Computed values

trigonal Bi2GeN2O2 in P-3m1 by MACE-MPA-0 (machine-learned potential) -> volume of the conventional unit cell (Z = 1) 122.6 Å³, volume per atom 17.51 Å³
tetragonal BiCa in P4/mmm by DFT-r2SCAN -> unit cell volume 61.36 Å³, number of atoms in the cell 2